Calculated properties

UHTe₂ (R3m) / r2SCAN+rVV10 / energy above hull (E_hull): 94 meV atom⁻¹ / E_coh: 4.03 eV/atom / mass density: 8.33 g/cc / DFT+SOC formation energy: -0.730 eV/atom
K₃MoO(SH)S₃ (Pmn2₁) / r2SCAN+rVV10 / energy above hull (E_hull): 0.0 meV atom⁻¹ / E_coh: 3.91 eV/atom / mass density: 2.47 g/cc
BaSrTiS₄ (P2₁/m) / r2SCAN+rVV10 / energy above hull (E_hull): 20 meV atom⁻¹ / E_coh: 5.16 eV/atom / mass density: 3.56 g/cc
RbTlSiSe₃ (C2/m) / r2SCAN+rVV10 / energy above hull (E_hull): 0.0 meV atom⁻¹ / E_coh: 3.54 eV/atom / mass density: 5.00 g/cc / DFT+SOC formation energy: -0.834 eV/atom
LiCa₂CoN₂ (P4₂/mnm) / r²SCAN / energy above hull (E_hull): 0.0 meV atom⁻¹ / E_coh: 4.13 eV/atom / mass density: 3.15 g/cc
AuScSnS₃ (Pnma) / r²SCAN / energy above hull (E_hull): 31 meV atom⁻¹ / E_coh: 4.35 eV/atom / mass density: 5.66 g/cc / DFT+SOC formation energy: -1.083 eV/atom
Ba4Fe3O10 (Cmce) / r2SCAN+U / energy above hull (E_hull): 13 meV atom⁻¹ / mass density: 6.02 g/cc
CuOsF6 (P-31c) / r2SCAN+U / energy above hull (E_hull): 29 meV atom⁻¹ / mass density: 5.89 g/cc / DFT+SOC formation energy: -1.882 eV/atom
RbSrH₂F (P4/mmm) / r²SCAN / energy above hull (E_hull): 70 meV atom⁻¹ / E_coh: 3.12 eV/atom / mass density: 2.97 g/cc
PbTiS3 (Pnma) / r²SCAN / energy above hull (E_hull): 14 meV atom⁻¹ / E_coh: 4.42 eV/atom / mass density: 5.28 g/cc / DFT+SOC formation energy: -1.105 eV/atom [experiment: PbTiS3 (tetragonal): density = 5.6 g/cm³ (experimental density)]
C₈H₁₆N₂O₄ (P2₁) / r2SCAN+rVV10 / energy above hull (E_hull): 114 meV atom⁻¹ / E_coh: 4.44 eV/atom / mass density: 1.35 g/cc
K₅UBr₈ (I4̄) / r2SCAN+U / energy above hull (E_hull): 29 meV atom⁻¹ / mass density: 3.91 g/cc
Ce3MgAlS7 (P63) / r²SCAN / energy above hull (E_hull): 0.0 meV atom⁻¹ / E_coh: 5.24 eV/atom / mass density: 4.25 g/cc
N₂H₉InP₂O₈ (Fdd2) / r²SCAN / energy above hull (E_hull): 0.0 meV atom⁻¹ / E_coh: 4.24 eV/atom / mass density: 2.89 g/cc
Ag₂HgO₂ (P4₃2₁2) / r²SCAN / energy above hull (E_hull): 0.0 meV atom⁻¹ / E_coh: 2.65 eV/atom / mass density: 9.19 g/cc / DFT+SOC formation energy: -0.272 eV/atom
Li₆SnI₈ (Fm3̄m) / r2SCAN+rVV10 / energy above hull (E_hull): 11 meV atom⁻¹ / E_coh: 2.84 eV/atom / mass density: 4.42 g/cc / DFT+SOC formation energy: -1.169 eV/atom